Rb3Ca2UTe6 (C2/m) by r2SCAN+rVV10 => energy above hull 0.0 meV/atom, cohesive energy 3.76 eV/atom, density 4.92 g/cm³, formation energy with spin-orbit coupling -1.435 eV/atom
ZnCoSnF6 (P312) by r2SCAN+U => energy above hull 56 meV/atom, density 4.68 g/cm³, formation energy with spin-orbit coupling -2.403 eV/atom
C8H14F2O5 (P-1) by r2SCAN+rVV10 => energy above hull 234 meV/atom, cohesive energy 4.40 eV/atom, density 1.58 g/cm³
CsPt2S3 (R-3m) by r2SCAN+rVV10 => energy above hull 0.0 meV/atom, cohesive energy 4.53 eV/atom, density 6.80 g/cm³, formation energy with spin-orbit coupling -0.806 eV/atom